Computed values

Q: What does MACE-MPA-0 (machine-learned potential) give for BaIrO₃ (P6₃mc)?
A: The cell volume (10 atoms) is 151.9 Å³.

Task: estimate the r2SCAN+rVV10 result for TlIn4Al5F30 (P-1).
Answer: cell volume (Z = 1) 480.4 Å³

Q: What does GGA-PBEsol give for Ru₂NiGeSi₂ (P4/mmm)?
A: The cell volume (Z = 1) is 73.82 Å³ and the volume per atom is 12.30 Å³.

Q: What does GGA-PBEsol give for CaSn₂Bi₂ (Cmcm)?
A: The cell volume (Z = 4) is 568.6 Å³ and the volume per atom is 28.43 Å³.